First-principles data

Formula & Symmetry & System & Functional & Lowest optical phonon at the zone centre (negative if imaginary) [cm⁻¹] \\
\hline
SrCuSeF & P4/nmm, #129 & +1% uniaxial strain along [110] & HISS & 63.82 \\